Computed values

compound & symmetry & case & functional & remark & midgap formation energy [eV] \\
\hline
half-Heusler TaRuSb & - & ruthenium vacancy (VRu), in the growth that favours it most & r2SCAN with HSE06 band edges & - & 2.37 \\
aktashite (Cu$_6$Hg$_3$As$_4$S$_{12}$) & - & nitrogen dopant on a sulfur site (NS), site 9b at 0.11 0.34 0.72, in the growth that favours it most & r2SCAN with HSE06 band edges & - & 2.45 \\
Bi$_3$SbTe$_6$ & R$\bar{3}$m & antimony vacancy (VSb), in the growth that favours it most & r2SCAN+rVV10 with HSE06 band edges & - & 0.75 \\
ordered Mg$_{0.75}$Zn$_{0.25}$O & Pm$\bar{3}$m & zinc vacancy (VZn), in the growth that favours it most & r2SCAN with HSE06 band edges & further charges may be stable & 0.45 \\
Ag$_2$ZnSnS$_4$ & I$\bar{4}$2m & strontium dopant on a silver site (SrAg), in the growth that favours it most & r2SCAN with HSE06 band edges & - & 1.12 \\
β-RuP$_4$ & P$\bar{1}$ & silicon dopant on a phosphorus site (SiP), site 2i at 0.21 0.7 0.88, in the growth that favours it most & r2SCAN with HSE06 band edges & - & 0.79 \\
ordered In$_{0.5}$Ga$_{0.5}$N & I$\bar{4}$2d & carbon dopant on a nitrogen site (CN), in equilibrium with the phases into which the crystal would decompose & r2SCAN with HSE06 band edges & - & 3.22 \\
stibnite-type BiSbSe$_3$ & - & tin dopant on an antimony site (SnSb), in the growth that favours it most & r2SCAN+rVV10 with HSE06 band edges & further charges may be stable & 0.39 \\
Rb$_6$InP$_3$S$_{14}$ & C2/c & chlorine dopant on a sulfur site (ClS), site 8f at 0.07 0.05 0.35, in the growth that favours it most & r2SCAN+rVV10 with HSE06 band edges & - & 1.47 \\
HfS2 & R-3m & interstitial Hf, in the growth that favours it most & r2SCAN+rVV10 with HSE06 band edges & further charges may be stable & -1.25 \\
stannite Cu2CdSiTe4 & I-42m & P on Si's site, in the growth that favours it most & r2SCAN+rVV10 with HSE06 band edges & - & 1.83 \\
FeSbSe & P21/c & interstitial H, in the growth that favours it most & r2SCAN with HSE06 band edges & - & 1.21 \\
Li$_2$Ba$_2$SbAs & P$\bar{6}$m2 & antisite antimony on the arsenic sublattice (SbAs), in the growth that favours it most & r2SCAN+rVV10 with HSE06 band edges & - & 0.22 \\
AgMg2AlTe4 & I-42m & Ag on Mg's site, in the growth that favours it most & r2SCAN+rVV10 with HSE06 band edges & further charges may be stable & 0.05 \\
CdInSbTe & R3m & antimony vacancy (VSb), in the growth that favours it most & r2SCAN+rVV10 with HSE06 band edges & further charges may be stable & 1.97 \\
CuAlSnSe$_4$ & I$\bar{4}$ & selenium vacancy (VSe), in the growth that favours it most & r2SCAN+rVV10 with HSE06 band edges & - & 1.77 \\